## C4H16Cl6N2Ti (Pnnm)
r2SCAN+rVV10 shifted to the HSE06 gap results
na(589 nm): 1.79
refractive index along the b axis at 589 nm: 1.80
refractive index n in the crystallographic c direction at λ = 589 nm: 1.81

## MnK2Cl4F2 (C2/m)
r2SCAN+U shifted to the HSE06 gap results
principal refractive index at 589 nm (axis close to the bc-plane normal): 1.67
index of refraction at 589 nm for light polarized 7° from the c-axis: 2.09
refractive index along the b axis at 589 nm: 2.11